crystal  symmetry  case  method  remark  result
MgFeRh2  P4/mmm  -  r²SCAN  -  plasma frequency 5.02 eV; rms Fermi velocity 6.31 ×10⁵ m/s; resistivity times mean free path 14.3 ×10⁻¹⁶ Ω m²; lowest plasma frequency 4.69 eV; highest plasma frequency 5.62 eV; resistivity times mean free path along best axis 11.3 ×10⁻¹⁶ Ω m²
Hf5Se9Te  P3m1, No. 156  (0001) in-plane biaxial strain of +1%  TM  -  density of states within about 0.4 eV of the Fermi level 0.175 states/eV per atom
CaMgPt2Ge2  P-3m1  -  r²SCAN  -  quadrupole coupling size (Mg) 4.04 MHz; highest NQR line (Mg) 1.21 MHz; field gradient Vzz (Ge) 13.9 ×10²¹ V/m²; field gradient's asymmetry (Ge) 0.00; quadrupole coupling size (Ge) 66.1 MHz; highest NQR line (Ge) 11.0 MHz
Ba4La2RuSbO12  C2/m  -  r²SCAN  -  volume 15.9 Å³ per atom
junction between KTaxNb1−xO3 (x = 0.5) and KxAg1−xTaO3 (x = 0.5) on SrTiO3(001)  -  -  a dielectric-dependent hybrid+SOC  this method failed a lab check: barrier for electrons  electron barrier from the first layer into the second 0.474 eV
HgP2  Pna21, No. 33  evaluated at temperature T = 600 K  r²SCAN  -  cubic forces at classical thermal displacements percent of harmonic 26; four phonon percent of heat carrying phonons scattering 27; tunnelling percent of conductivity 11
Li6US6  R-3m, No. 166  -  r2SCAN shifted to the HSE06 gap  -  refractive index at 589 nm (across c) 2.37; refractive index at 589 nm (along c) 2.34
Ag6TaNbS8  P-4m2, No. 115  -  r2SCAN+rVV10 and r2SCAN  -  largest shear thickness coupling k2 0.3 %; largest clamped film e31f 0.05 C/m²; largest harvesting figure 0.06 GPa
TiVS2Te2  P-6m2  on the lattice of TiMoS2Te2  SCAN  -  density of states within about 0.2 eV of the Fermi level 0.553 states/eV per atom; spin polarisation near the Fermi level 25.98 %; largest spin moment on one atom 1.318 μB
AgRuO3  R-3, No. 148  -  r²SCAN  -  energy above hull 0.0 meV/atom; cohesive energy 4.34 eV/atom; density 6.72 g/cm³
CsRb2Sn2F7  C2/m, No. 12  -  r²SCAN  -  electrons per atom (filled shells, Cs 5p) 5.9; band centre from the valence band top (filled shells, Cs 5p) -7.80 eV; electrons per atom (filled shells, Rb 4p) 6.0; band centre from the valence band top (filled shells, Rb 4p) -10.41 eV; electrons per atom (filled shells, Sn 5s) 1.6; band centre from the valence band top (filled shells, Sn 5s) -3.65 eV
(110) kesterite-type Cu2ZnGeSe4 surface  -  outermost layer CuGeSe2, subsurface CuZnSe2  r²SCAN  -  work function 5.13 eV